DFT results

Compound  Space group  Functional  Volume per atom [Å3/atom]
FeCoNiGa intermetallic  F-43m, no. 216  r2SCAN  12
barium silver zinc germanide (BaAgZnGe2)  I-4m2, no. 119  r2SCAN  22